DFT results

When manganese iron boride (MnFeB<sub>2</sub>) [Amm2, no. 38] (double counting: fixed, bands: pbesol, kelvin: 300) is calculated with PBEsol+DMFT at 300 K with a fixed double counting, the minimum of the magnetic-ion character at the VBM and at the CBM (DMFT, 0 if gapless or if the gap is set by a wide band) is 0.00 %.
When Janus SnSeS [P3m1] is calculated with r2SCAN+rVV10, the 5s-projected electron count per Sn site in the occupied bands is 1.2, the tin 5s band centre (filled states only, valence band top at zero) is -7.52 eV, the 5p-projected electron count per Sn site in the occupied bands is 2.0, the 4p-projected electron count per Se site in the occupied bands is 4.4, the selenium 4p band centre (filled states only, valence band top at zero) is -1.83 eV and the 3p-projected electron count per S site in the occupied bands is 4.5.
We ran r2SCAN on Ba2Au4InSi3 [P-4m2] and found that its R(450 nm) is 46 %, its R(550 nm) is 53 %, its R(633 nm) is 53 % and its R(650 nm) is 54 %.
We ran vdW-DF-cx on barium calcium oxide (BaCa<sub>4</sub>O<sub>5</sub>) [C2/m, no. 12] and found that its conduction-band effective mass is 0.54 m_e.